Simulation summary

## hexagonal lanthanum dialuminide (P6/mmm)
DFT (r2SCAN) results
unit-cell volume: 77.19 Å³
number of formula units Z: 1
volume per atom: 25.73 Å³

## Hf3ZrTi2N4 (Cm)
DFT (r2SCAN) results
unit-cell volume (20 atoms): 262.0 Å³

## tetragonal YIn2Pb (P4/mmm)
DFT (r2SCAN) results
unit-cell volume: 104.0 Å³
number of formula units Z: 1

## perovskite neodymium gallate
revPBE results
unit-cell volume: 244.6 Å³
number of atoms in the cell: 20
volume per atom: 12.23 Å³

## tetragonal Cr2Pt3 (I4/mmm)
DFT-PBEsol results
unit-cell volume: 135.1 Å³
number of formula units Z: 2

## trigonal YAsO2S (P3m1)
hybrid DFT (HSE06) results
unit-cell volume: 77.71 Å³
number of atoms in the cell: 5

## monoclinic PdNi5Al6 (C2/m)
SevenNet-l3i5 (machine-learned potential) results
unit-cell volume (24 atoms): 300.0 Å³

## tetragonal MoPdGe (P4/nmm)
DFT-PBEsol results
unit-cell volume: 93.42 Å³
number of formula units Z: 2

## Mn20Co59 (I-4)
DFT (r2SCAN) results
unit-cell volume: 1831 Å³
number of formula units Z: 2

## Hg5S2Se2Te (R3m)
DFT (r2SCAN) results
unit-cell volume (hexagonal axes): 877.3 Å³
number of atoms in the cell: 30
volume per atom: 29.24 Å³

## tetragonal CdZn4O5 (I-4m2)
hybrid DFT (HSE06) results
unit-cell volume: 254.1 Å³
number of formula units Z: 2
volume per atom: 12.71 Å³

## orthorhombic Sm3Co2Ge3 (Cmcm)
DFT (r2SCAN) results
unit-cell volume (32 atoms): 643.8 Å³

## InTaS2Se2 (Pm)
DFT (LDA) results
unit-cell volume: 134.1 Å³
number of formula units Z: 1

## HgZnS2 (P3m1)
DFT-PBE results
unit-cell volume: 94.04 Å³
number of formula units Z: 1

## K3TbSi2O7 (P63/mcm)
DFT (r2SCAN) results
unit-cell volume: 1218 Å³
number of atoms in the cell: 78

## Fr3LaSb2O6 (P-3m1)
DFT (r2SCAN) results
unit-cell volume: 294.1 Å³
number of atoms in the cell: 12

## orthorhombic Mg2BiSb3O12 (Cmm2)
SevenNet-l3i5 (machine-learned potential) results
unit-cell volume (36 atoms): 434.3 Å³

## rutile magnesium fluoride
optB88-vdW results
unit-cell volume: 66.60 Å³
number of formula units Z: 2

## tetragonal ordered In0.5Al0.5Se (I-4m2)
DFT (r2SCAN) results
unit-cell volume: 207.4 Å³
number of atoms in the cell: 8
volume per atom: 25.93 Å³

## rhombohedral dicalcium nitride (R-3m)
rev-vdW-DF2 results
unit-cell volume (hexagonal axes): 214.8 Å³
number of formula units Z: 3

## rhombohedral Nb4Se3 (R-3m)
GFN1-xTB (tight binding) results
unit-cell volume (hexagonal axes, 21 atoms): 391.7 Å³

## rhombohedral In2AlBZrO6 (R3m)
DFT-PBE results
unit-cell volume (hexagonal axes): 504.2 Å³
number of atoms in the cell: 33

## La4Bi2PN2 (C2/m)
r2SCAN+rVV10 results
unit-cell volume: 536.2 Å³
number of atoms in the cell: 18

## tetragonal NiAgAl (I4mm)
PW91 results
unit-cell volume (Z = 2): 85.25 Å³
volume per atom: 14.21 Å³

## tetragonal Mo2PtNi (P4/mmm)
DFT (r2SCAN) results
unit-cell volume (4 atoms): 56.34 Å³

## orthorhombic holmium cobaltite
revPBE results
unit-cell volume: 211.8 Å³
number of formula units Z: 4
volume per atom: 10.59 Å³

## BiSc2AlN4 (Pmmm)
PBE0 results
unit-cell volume (Z = 1): 95.87 Å³

## monoclinic K2ZrCl2I4 (C2/m)
PET-OMat-S+D3(BJ) (machine-learned potential) results
unit-cell volume (18 atoms): 644.8 Å³
volume per atom: 35.82 Å³

## hexagonal barium disilicide (P6/mmm)
rSCAN results
unit-cell volume: 75.45 Å³
number of formula units Z: 1

## tetragonal Ge2TeS (P4/mmm)
CHGNet 0.3.0 (machine-learned potential) results
unit-cell volume: 95.91 Å³
number of formula units Z: 1

## zinc blende copper(I) iodide
DFT-PBEsol results
unit-cell volume (Z = 4): 209.5 Å³
volume per atom: 26.19 Å³

## orthorhombic molybdenum trioxide (Cmcm)
rev-vdW-DF2 results
unit-cell volume (Z = 4): 203.6 Å³